{"formula": "AlCr3Ta2", "sg": "#166", "xc": "r2SCAN", "magnetic moment per formula unit [μB]": 0.00}